{"compound": "YRhWO6", "space_group": "P-1", "method": "r2SCAN", "total spin moment per formula unit [μB]": 0.00}
{"compound": "Ca3Cu4O7", "space_group": "Cmmm", "method": "r2SCAN+U", "total spin moment per formula unit [μB]": 0.00}
{"compound": "Mn2Mg2TeSe3", "space_group": "Fmm2, #42", "method": "HSE06", "remark": "not the ground state", "total spin moment per formula unit [μB]": 10.0}
{"compound": "Ba20PtRu11O48 (barium platinum ruthenium oxide)", "space_group": "Pm, #6", "method": "r2SCAN", "total spin moment per formula unit [μB]": 0.00}